AgZn2BO4 [Pmn21] by DFT (r2SCAN) -> volume of the conventional unit cell 167.8 Å³, number of atoms in the cell 16, volume per atom 10.49 Å³